K₆BaBr₈ (Fm3̄m) was studied in r2SCAN+rVV10, where its conventional cell volume (Z = 4) equals 2272 Å³.